First-principles data

formula  space group  case  functional  result
BaFe2Te4  I4/m  transition: Néel  PBE force theorem  Curie–Weiss temperature from the magnetic force theorem -1486 K; magnon bandwidth from the magnetic force theorem 217 meV; magnon speed vm (force theorem) 96.2 km s⁻¹
NaBP2O7  P21/c  -  r²SCAN  high-frequency dielectric constant ε∞ 2.31